At the r²SCAN level, trigonal Ir3Si2 [P-3m1] shows a magnetic moment per formula unit of 0.00 μB.
At the r²SCAN level, tetragonal Al2MgZr [P4/mmm] shows a magnetic moment per formula unit of 0.00 μB.